First-principles data

KIBr6 [#2], V_{Br}⁰ (next to 1 I), 24-atom supercell by PBEsol => net magnetic moment of the simulation cell (spin only) 1 μB, largest atomic spin magnetic moment 0.429 μB
Mg2GeSiN4 [Pmn21], Bi substituting for Si, 1 in 4 by BEEF-vdW => net magnetic moment of the simulation cell (spin only) 0.999 μB, largest atomic spin magnetic moment 0.211 μB
Zn2NBr [#33], C_{N}, sublattice concentration 1/8 by HLE17 => net magnetic moment of the simulation cell (spin only) 0.995 μB, largest atomic spin magnetic moment 0.434 μB
Ca3NbN3 [Cmcm], neutral Ca vacancy (4-fold site), 28-atom cell by r2SCAN+D3(BJ) (remark: doubtful: the moment doesn't fit the electron count, so bands are partly filled on this k-mesh) => net magnetic moment of the simulation cell (spin only) 0.667 μB, largest atomic spin magnetic moment 0.078 μB
chalcopyrite AgGaS2 [#122], Te_{Ga}, sublattice concentration 1/8 by r2SCAN+rVV10 => net magnetic moment of the simulation cell (spin only) 1 μB, largest atomic spin magnetic moment 0.250 μB
HfZr2SnSe8 [P-3m1], Ga substituting for Sn, 1 in 4 by r2SCAN+rVV10 (remark: doubtful: the moment doesn't fit the electron count, so bands are partly filled on this k-mesh) => net magnetic moment of the simulation cell (spin only) 0.780 μB, largest atomic spin magnetic moment 0.090 μB
Rb2ThAg2Se4 [#12], Sb_{Se} (4-fold site), x_Sb = 8.33% by r2SCAN+D3(BJ) => net magnetic moment of the simulation cell (spin only) 1 μB, largest atomic spin magnetic moment 0.273 μB
CdO [#87], V_{Cd}⁰, 24-atom supercell by PBEsol+SOC => net magnetic moment of the simulation cell (spin only) 1.996 μB, largest atomic spin magnetic moment 0.519 μB, largest single-atom μ_orb (magnitude) 0.004 μB
RuCuAl [F-43m], Mo substituting for Ru, 25% Mo by PBEsol (remark: doubtful: the moment doesn't fit the electron count, so bands are partly filled on this k-mesh) => net magnetic moment of the simulation cell (spin only) 1.054 μB, largest atomic spin magnetic moment 0.279 μB
K2PtCl6-type Rb2ZrCl6, H_{i}⁰, 36-atom supercell by BLYP => net magnetic moment of the simulation cell (spin only) 0.996 μB, largest atomic spin magnetic moment 0.331 μB
InVO4 [Pnc2], neutral In-on-V antisite, 24-atom cell by r2SCAN => net magnetic moment of the simulation cell (spin only) 2 μB, largest atomic spin magnetic moment 0.436 μB
Sr3Ti2RuO9 [#164], Ba_{Sr} (site 2 of 2), sublattice concentration 1/6 by HSE06 (remark: doubtful) => net magnetic moment of the simulation cell (spin only) 0.000 μB, largest atomic spin magnetic moment 1.517 μB